First-principles data

Calculations on HfTe4 [P21/m] with a search for surface states (r²SCAN) (remark: a narrow gap among heavy atoms, without spin-orbit coupling) yield a computed part of the gap that surface states fill of 0.12 eV, a computed reach of filled surface states into the gap of 0.12 eV and a computed reach of empty surface states into the gap of 0.00 eV.